DFT results

Q: What does r2SCAN meta-GGA give for Y3Zn3Al (C2/m)?
A: The volume of the conventional unit cell (28 atoms) is 625.2 Å³.

Task: estimate the GGA-PBEsol result for Ni₂AlGe₃ (nickel aluminum germanide) (P4̄m2, no. 115).
Answer: cell volume (Z = 1) 88.80 Å³ and volume per atom 14.80 Å³

Q: What does SevenNet-0 (machine-learned potential) give for rock-salt magnesium sulfide (Fm3̄m, no. 225)?
A: The unit cell volume (Z = 4) is 142.5 Å³ and the volume per atom is 17.82 Å³.

Task: estimate the optB88-vdW result for rhombohedral S (R-3).
Answer: unit-cell volume (hexagonal axes) 421.9 Å³ and number of atoms in the cell 18

Q: What does HISS give for MgCd₂HgTe₄ (magnesium cadmium mercury telluride) (P4̄2m, no. 111)?
A: The conventional cell volume is 275.3 Å³, the number of formula units Z is 1 and the volume per atom is 34.41 Å³.

Task: estimate the HSEsol result for Rb₂NaInCl₄ (rubidium sodium indium chloride) (P2/m, no. 10).
Answer: unit cell volume (Z = 1) 247.1 Å³

Q: What does HSE06+D3 give for HgCdTe₂ (mercury cadmium telluride) (R3m, no. 160)?
A: The volume of the unit cell (hexagonal axes) is 401.3 Å³, the number of formula units Z is 3 and the volume per atom is 33.44 Å³.

Task: estimate the r2SCAN meta-GGA result for β-V₂O₅P (I4₁/amd, no. 141).
Answer: unit-cell volume (Z = 4) 359.0 Å³

Task: estimate the SCAN result for magnesium metasilicate post-perovskite.
Answer: cell volume 161.2 Å³ and number of atoms in the cell 20

Q: What does HSE06 hybrid DFT give for Ta₃B₄ (tantalum boride) (Immm, no. 71)?
A: The cell volume V is 143.7 Å³ and the number of formula units Z is 2.

Q: What does r2SCAN meta-GGA give for Sc₆Fe₂Te (scandium iron telluride) (Immm, no. 71)?
A: The unit cell volume is 760.3 Å³ and the number of formula units Z is 4.

Q: What does GGA-PBE give for NaCl-type lithium iodide?
A: The unit cell volume (8 atoms) is 217.9 Å³.